DFT results

Calculations on SnGe2SiO8 (space group Immm) with PBEsol yield a volume of the conventional unit cell of 233.8 Å³ and a number of atoms in the cell of 24.
Calculations on BaAl2ZrO6 (space group P4/mmm) with MACE-MPA-0 (machine-learned potential) yield a volume of the conventional unit cell (Z = 1) of 108.8 Å³.